Computed values

Crystal	Space group	Functional	Result
orthorhombic TmAgSe2	P2_12_12_1, #19	r²SCAN	nearest neighbours (Ag–Se) 2.70 Å; nearest neighbours (Tm–Se) 2.81 Å
trigonal Rb3CuAu2Cl9	P-3m1, #164	r2SCAN+rVV10	nearest neighbours (Cu–Cl) 2.41 Å; nearest neighbours (Au–Cl) 2.52 Å; nearest neighbours (Rb–Cl) 3.49 Å